{"formula": "amorphous Si4N2O5", "case": "zirconium dopant on a silicon site", "xc": "HSE06", "remark": "this method missed its lab check in oxides; a learned potential made the glass; HSE06 spreads holes too much in silica; only 3 of 6 sites gave a value", "standard deviation over sites of the vertical charge transition level above the VBM, charge -1 to 0 [eV]": 1.15}